Simulation summary

Calculations on C13H13ClN4O6 in #2 with r2SCAN with spin–orbit coupling yield a hole-band spin splitting of 0.00 meV, a k-linear spin-splitting coefficient of the valence band of 0.00 eV Å, a spin splitting Δ_CB of 0.00 meV and a spin-splitting coefficient α_CB of 0.00 eV Å.